DFT results

NaBeInBr4 (space group P21/m)
functional: r2SCAN+rVV10
m_h* (4° from c*): 0.61 m_0
b-axis hole effective mass: 1.1 m_0
hole effective mass m_h* at 4° from [100]: 1.3 m_0

CrPtCoO₆ (space group C2/c, monoclinic)
functional: r2SCAN+U
plasma energy: 1.23 eV
rms electron group velocity at E_F: 1.69 ×10⁵ m/s
figure of merit ρ_0λ: 58.1 ×10⁻¹⁶ Ω m²
smallest principal plasma frequency: 0.92 eV
largest principal value of ω_p: 1.55 eV
resistivity scaling figure of merit ρλ for the best axis: 37.7 ×10⁻¹⁶ Ω m²

CsCuCo2Cl8 (space group R-3)
functional: r2SCAN+U+rVV10
energy above the ground-state hull: 74 meV per atom
density ρ: 3.37 g/cm3

RbMgSb (space group P4/nmm), (100) surface, 12.1 Å film
functional: WC
surface electron affinity χ: 2.68 eV

BeCN2 (space group I-42d), Li on Be's site
functional: r2SCAN with HSE06 band edges
remark: further charges may be stable
no-phonon line energy for electron trapping by the defect in charge state 0: 4.47 eV
relaxation energy E_rel (electron capture, initial charge 0): 0.93 eV
mean phonon energy ħω for electron capture at q = 0: 79 meV
S (Huang–Rhys, lower bound) for e⁻ capture at q = 0: 11.8
classical nonradiative multiphonon (NMP) barrier for electron capture in charge state 0: 3.35 eV
emission maximum assuming radiative electron capture by a center of charge 0: 3.54 eV

PbLa2Br8 (space group C2/m)
functional: r2SCAN shifted to the HSE06 gap + spin-orbit coupling
refractive index n (λ → ∞): 2.09
electronic contribution to the dielectric constant: 4.37
589 nm refractive index: 2.18
long-wavelength Δn: 0.148
birefringence (λ = 589 nm): 0.182
Abbe number: 16

C₁₄H₁₆N₂O₆ (space group P2₁/c, monoclinic)
functional: r2SCAN+rVV10
Bader partial charge averaged over C sites: 0.55 e
Bader partial charge averaged over H sites: 0.13 e
Bader partial charge averaged over O sites: -1.21 e
Bader partial charge averaged over N sites: -1.31 e

BiCa₃As (space group Pmmn, orthorhombic)
functional: HSE06 + spin-orbit coupling
thermoelectric power of the undoped crystal at 600 K: -200 μV K⁻¹
thermoelectric power of the undoped crystal at 900 K: -203 μV K⁻¹

Ta₂TiScB₈ (space group Pmmm, orthorhombic)
functional: DFT (r2SCAN)
bulk elastic modulus: 275 GPa

amorphous 49.4ZnO·17.6In₂O₃·32.9MgO
functional: r2SCAN with HSE06's shift
remark: a learned potential made the glass
n (λ = 633 nm): 2.006

AlGaBeSe₄ (space group I4̄, tetragonal)
functional: DFT (r2SCAN)
Bader partial charge averaged over Be sites: 1.63 e
Bader partial charge averaged over Ga sites: 1.08 e
Bader partial charge averaged over Al sites: 2.22 e
Bader partial charge averaged over Se sites: -1.23 e

Lu₄Ba₃O₉ (space group R32, rhombohedral)
functional: DFT (r2SCAN)
oxygen 2p occupation number per atom: 5.1
mean energy of the filled oxygen 2p states measured from the valence band edge: -1.75 eV